DFT results

r2SCAN meta-GGA run on Ti6C4P (space group Cmcm, no. 63) finished: convex hull distance ΔE_hull = 0.0 meV/atom, atomization energy per atom = 6.71 eV atom⁻¹, DOS at the Fermi level = 0.21 per eV per atom, unrenormalised electronic heat capacity coefficient = 5.5 mJ/(mol K²), crystal density = 4.76 g/cm3